{"compound": "FeW3Ta4", "space_group": "Pmmm", "method": "r2SCAN", "states at the Fermi level per eV per atom of its element (Ta 5d)": 0.33, "states at the Fermi level per eV per atom of its element (W 5d)": 0.46, "states at the Fermi level per eV per atom of its element (Fe 3d)": 0.53}
{"compound": "NbNiZn", "space_group": "Pmma", "method": "r2SCAN", "states at the Fermi level per eV per atom of its element (Nb 4d)": 0.74, "states at the Fermi level per eV per atom of its element (Ni 3d)": 0.32, "states at the Fermi level per eV per atom of its element (Zn 3d)": 0.012}
{"compound": "Heusler TiCo2Si", "method": "r2SCAN", "states at the Fermi level per eV per atom of its element (Co 3d)": 0.15, "states at the Fermi level per eV per atom of its element (Ti 3d)": 0.34, "states at the Fermi level per eV per atom of its element (Si 3p)": 0.092}
{"compound": "Pd4MnCa2As3", "space_group": "P-4m2", "method": "r2SCAN", "states at the Fermi level per eV per atom of its element (Ca 3d)": 0.32, "states at the Fermi level per eV per atom of its element (Mn 3d)": 0.24, "states at the Fermi level per eV per atom of its element (Pd 4d)": 0.40, "states at the Fermi level per eV per atom of its element (As 4s)": 0.040, "states at the Fermi level per eV per atom of its element (As 4p)": 0.57}
{"compound": "Bi2RuSc3Y3", "space_group": "P-62m", "method": "r2SCAN+rVV10", "states at the Fermi level per eV per atom of its element (Y 4d)": 0.96, "states at the Fermi level per eV per atom of its element (Sc 3d)": 0.85, "states at the Fermi level per eV per atom of its element (Ru 4d)": 0.66, "states at the Fermi level per eV per atom of its element (Bi 6s)": 0.007, "states at the Fermi level per eV per atom of its element (Bi 6p)": 0.10}
{"compound": "Ca6In3Al", "space_group": "P21/m", "method": "r2SCAN", "states at the Fermi level per eV per atom of its element (Ca 3d)": 0.28, "states at the Fermi level per eV per atom of its element (In 5s)": 0.023, "states at the Fermi level per eV per atom of its element (In 5p)": 0.31, "states at the Fermi level per eV per atom of its element (Al 3p)": 0.61}
{"compound": "Nb4SrO6", "space_group": "P4/mmm", "method": "r2SCAN", "states at the Fermi level per eV per atom of its element (Sr 4d)": 0.028, "states at the Fermi level per eV per atom of its element (Nb 4d)": 0.47, "states at the Fermi level per eV per atom of its element (O 2p)": 0.044}
{"compound": "Au2Pd8B", "space_group": "Imm2", "method": "r2SCAN", "states at the Fermi level per eV per atom of its element (Pd 4d)": 0.76, "states at the Fermi level per eV per atom of its element (Au 5d)": 0.19, "states at the Fermi level per eV per atom of its element (B 2p)": 0.091}
{"compound": "CoNb5", "space_group": "Cmmm", "method": "r2SCAN", "states at the Fermi level per eV per atom of its element (Nb 4d)": 0.83, "states at the Fermi level per eV per atom of its element (Co 3d)": 0.44}
{"compound": "Al4RhMn3", "space_group": "P2/m", "method": "r2SCAN", "states at the Fermi level per eV per atom of its element (Mn 3d)": 0.72, "states at the Fermi level per eV per atom of its element (Rh 4d)": 0.43, "states at the Fermi level per eV per atom of its element (Al 3p)": 0.25}
{"compound": "FeZr2Y", "space_group": "Immm", "method": "r2SCAN", "states at the Fermi level per eV per atom of its element (Y 4d)": 0.46, "states at the Fermi level per eV per atom of its element (Zr 4d)": 0.71, "states at the Fermi level per eV per atom of its element (Fe 3d)": 0.70}
{"compound": "HfZrSi", "space_group": "Fmmm", "method": "r2SCAN", "states at the Fermi level per eV per atom of its element (Hf 5d)": 0.58, "states at the Fermi level per eV per atom of its element (Zr 4d)": 0.48, "states at the Fermi level per eV per atom of its element (Si 3p)": 0.089}
{"compound": "Zr3Si2", "space_group": "P4/mbm", "method": "r2SCAN", "states at the Fermi level per eV per atom of its element (Zr 4d)": 1.04, "states at the Fermi level per eV per atom of its element (Si 3p)": 0.15}
{"compound": "Zn5Ag7Ca", "space_group": "Imm2", "method": "r2SCAN", "states at the Fermi level per eV per atom of its element (Ca 3d)": 0.45, "states at the Fermi level per eV per atom of its element (Ag 4d)": 0.037, "states at the Fermi level per eV per atom of its element (Zn 3d)": 0.006}
{"compound": "SnTaSc", "space_group": "P4/nmm", "method": "r2SCAN", "states at the Fermi level per eV per atom of its element (Sc 3d)": 1.00, "states at the Fermi level per eV per atom of its element (Ta 5d)": 0.67, "states at the Fermi level per eV per atom of its element (Sn 5s)": 0.006, "states at the Fermi level per eV per atom of its element (Sn 5p)": 0.090}
{"compound": "Bi4Sn2Sr3", "space_group": "C2/c", "method": "r2SCAN+rVV10", "states at the Fermi level per eV per atom of its element (Sr 4d)": 0.047, "states at the Fermi level per eV per atom of its element (Sn 5s)": 0.015, "states at the Fermi level per eV per atom of its element (Sn 5p)": 0.13, "states at the Fermi level per eV per atom of its element (Bi 6s)": 0.013, "states at the Fermi level per eV per atom of its element (Bi 6p)": 0.11}
{"compound": "ScZr2AuN", "space_group": "P4/mmm", "method": "r2SCAN", "states at the Fermi level per eV per atom of its element (Sc 3d)": 0.32, "states at the Fermi level per eV per atom of its element (Zr 4d)": 0.51, "states at the Fermi level per eV per atom of its element (Au 5d)": 0.098, "states at the Fermi level per eV per atom of its element (N 2p)": 0.037}
{"compound": "AuPdNb2", "space_group": "P4/mmm", "method": "r2SCAN", "states at the Fermi level per eV per atom of its element (Nb 4d)": 0.89, "states at the Fermi level per eV per atom of its element (Pd 4d)": 0.30, "states at the Fermi level per eV per atom of its element (Au 5d)": 0.16}
{"compound": "BaRu2B2", "space_group": "I4/mmm", "method": "r2SCAN", "states at the Fermi level per eV per atom of its element (Ba 5d)": 0.40, "states at the Fermi level per eV per atom of its element (Ru 4d)": 0.75, "states at the Fermi level per eV per atom of its element (B 2p)": 0.13}
{"compound": "Cu4ScY5", "space_group": "P4/mmm", "method": "r2SCAN", "states at the Fermi level per eV per atom of its element (Y 4d)": 0.74, "states at the Fermi level per eV per atom of its element (Sc 3d)": 0.94, "states at the Fermi level per eV per atom of its element (Cu 3d)": 0.084}
{"compound": "Co17Th2", "space_group": "R-3m", "method": "r2SCAN", "states at the Fermi level per eV per atom of its element (Th 6d)": 0.43, "states at the Fermi level per eV per atom of its element (Th 5f)": 0.27, "states at the Fermi level per eV per atom of its element (Co 3d)": 0.95}
{"compound": "ZnCoLa2N", "space_group": "P4/mmm", "method": "r2SCAN", "states at the Fermi level per eV per atom of its element (La 5d)": 0.56, "states at the Fermi level per eV per atom of its element (La 4f)": 0.090, "states at the Fermi level per eV per atom of its element (Co 3d)": 0.56, "states at the Fermi level per eV per atom of its element (Zn 3d)": 0.011, "states at the Fermi level per eV per atom of its element (N 2p)": 0.060}
{"compound": "Nb5B2S2", "space_group": "Cmce", "method": "r2SCAN", "states at the Fermi level per eV per atom of its element (Nb 4d)": 0.75, "states at the Fermi level per eV per atom of its element (B 2p)": 0.083, "states at the Fermi level per eV per atom of its element (S 3p)": 0.094}
{"compound": "BiPt2Y2", "space_group": "P4/mbm", "method": "r2SCAN", "states at the Fermi level per eV per atom of its element (Y 4d)": 0.48, "states at the Fermi level per eV per atom of its element (Pt 5d)": 0.14, "states at the Fermi level per eV per atom of its element (Bi 6s)": 0.044, "states at the Fermi level per eV per atom of its element (Bi 6p)": 0.40}
{"compound": "Rh2Y7Te2", "space_group": "Imm2", "method": "r2SCAN", "states at the Fermi level per eV per atom of its element (Y 4d)": 0.79, "states at the Fermi level per eV per atom of its element (Rh 4d)": 0.24, "states at the Fermi level per eV per atom of its element (Te 5s)": 0.010, "states at the Fermi level per eV per atom of its element (Te 5p)": 0.047}
{"compound": "Sn3ZnIr4La2", "space_group": "P-4m2", "method": "r2SCAN", "states at the Fermi level per eV per atom of its element (La 5d)": 0.88, "states at the Fermi level per eV per atom of its element (La 4f)": 0.12, "states at the Fermi level per eV per atom of its element (Ir 5d)": 0.49, "states at the Fermi level per eV per atom of its element (Zn 3d)": 0.015, "states at the Fermi level per eV per atom of its element (Sn 5s)": 0.053, "states at the Fermi level per eV per atom of its element (Sn 5p)": 0.50}
{"compound": "Bi2Sn6Sr", "space_group": "C2/m", "method": "r2SCAN+rVV10", "states at the Fermi level per eV per atom of its element (Sr 4d)": 0.19, "states at the Fermi level per eV per atom of its element (Sn 5s)": 0.077, "states at the Fermi level per eV per atom of its element (Sn 5p)": 0.27, "states at the Fermi level per eV per atom of its element (Bi 6s)": 0.021, "states at the Fermi level per eV per atom of its element (Bi 6p)": 0.26}
{"compound": "Ga3Cu2Mg3", "space_group": "Cmcm", "method": "r2SCAN", "states at the Fermi level per eV per atom of its element (Cu 3d)": 0.083, "states at the Fermi level per eV per atom of its element (Ga 4s)": 0.058, "states at the Fermi level per eV per atom of its element (Ga 4p)": 0.52}
{"compound": "Bi3La6Te2Se", "space_group": "C2/m", "method": "r2SCAN+rVV10", "states at the Fermi level per eV per atom of its element (Se 4p)": 0.043}
{"compound": "NiCuBi2", "space_group": "P-3m1", "method": "r2SCAN", "states at the Fermi level per eV per atom of its element (Ni 3d)": 0.40, "states at the Fermi level per eV per atom of its element (Cu 3d)": 0.10, "states at the Fermi level per eV per atom of its element (Bi 6s)": 0.039, "states at the Fermi level per eV per atom of its element (Bi 6p)": 0.40}
{"compound": "La2Pt8As", "space_group": "Amm2", "method": "r2SCAN", "states at the Fermi level per eV per atom of its element (La 5d)": 0.30, "states at the Fermi level per eV per atom of its element (La 4f)": 0.042, "states at the Fermi level per eV per atom of its element (Pt 5d)": 0.34, "states at the Fermi level per eV per atom of its element (As 4s)": 0.046, "states at the Fermi level per eV per atom of its element (As 4p)": 0.26}
{"compound": "Fe8Ti3Sc", "space_group": "R3m", "method": "r2SCAN", "states at the Fermi level per eV per atom of its element (Sc 3d)": 0.28, "states at the Fermi level per eV per atom of its element (Ti 3d)": 0.54, "states at the Fermi level per eV per atom of its element (Fe 3d)": 0.40}